DFT-r2SCAN predicts that NiCu (C2/m) has a V<sub>zz</sub>(Ni) of -4.37 ×10²¹ V/m², a quadrupole asymmetry parameter for nickel of 0.10, a size of the Ni NMR quadrupolar coupling C<sub>Q</sub> of 17.1 MHz, a highest zero-field quadrupole resonance frequency of the Ni nuclei of 8.57 MHz, a V<sub>zz</sub>(Cu) of -0.70 ×10²¹ V/m² and a quadrupole asymmetry parameter for copper of 0.04.
DFT-r2SCAN predicts that Mn<sub>5</sub>Co<sub>6</sub>Sb (Immm) has a V<sub>zz</sub>(Sb) of -1.59 ×10²¹ V/m², a quadrupole asymmetry parameter for antimony of 0.23, a size of the Sb NMR quadrupolar coupling C<sub>Q</sub> of 20.9 MHz and a highest zero-field quadrupole resonance frequency of the Sb nuclei of 6.20 MHz.
DFT-r2SCAN predicts that ScVIr2Sb2 (Pmn21) has a V<sub>zz</sub>(Sc) of 1.06 ×10²¹ V/m², a quadrupole asymmetry parameter for scandium of 0.23, a size of the Sc NMR quadrupolar coupling C<sub>Q</sub> of 5.64 MHz, a highest zero-field quadrupole resonance frequency of the Sc nuclei of 1.20 MHz, a V<sub>zz</sub>(V) of -1.33 ×10²¹ V/m² and a quadrupole asymmetry parameter for vanadium of 0.18.
r2SCAN+U gives BaAcFeO<sub>4</sub> (I4mm) a V<sub>zz</sub>(Ba) of -4.18 ×10²¹ V/m², a quadrupole asymmetry parameter for barium of 0.00, a size of the Ba NMR quadrupolar coupling C<sub>Q</sub> of 23.9 MHz, a highest zero-field quadrupole resonance frequency of the Ba nuclei of 11.9 MHz, a V<sub>zz</sub>(Fe) of 3.19 ×10²¹ V/m² and a quadrupole asymmetry parameter for iron of 0.01.
DFT-r2SCAN gives La<sub>2</sub>Ni<sub>3</sub>RhSi<sub>4</sub> (P-4m2) a V<sub>zz</sub>(La) of 3.04 ×10²¹ V/m², a quadrupole asymmetry parameter for lanthanum of 0.67, a size of the La NMR quadrupolar coupling C<sub>Q</sub> of 15.2 MHz, a highest zero-field quadrupole resonance frequency of the La nuclei of 3.09 MHz, a V<sub>zz</sub>(Rh) of -3.44 ×10²¹ V/m² and a quadrupole asymmetry parameter for rhodium of 0.00.
DFT-r2SCAN gives Sc3Te (P4/mmm) a V<sub>zz</sub>(Te) of 15.1 ×10²¹ V/m² and a quadrupole asymmetry parameter for tellurium of 0.00.
r2SCAN+U predicts that Bi<sub>2</sub>MnF<sub>12</sub> (P1) has a V<sub>zz</sub>(Mn) of -6.77 ×10²¹ V/m², a quadrupole asymmetry parameter for manganese of 0.26, a size of the Mn NMR quadrupolar coupling C<sub>Q</sub> of 54.0 MHz and a highest zero-field quadrupole resonance frequency of the Mn nuclei of 16.0 MHz.
DFT-r2SCAN predicts that Ba<sub>3</sub>Sr<sub>3</sub>AgIn<sub>2</sub> (P-62m) has a V<sub>zz</sub>(Ba) of -3.37 ×10²¹ V/m², a quadrupole asymmetry parameter for barium of 0.37, a size of the Ba NMR quadrupolar coupling C<sub>Q</sub> of 19.2 MHz, a highest zero-field quadrupole resonance frequency of the Ba nuclei of 9.83 MHz, a V<sub>zz</sub>(Sr) of 6.64 ×10²¹ V/m² and a quadrupole asymmetry parameter for strontium of 0.17.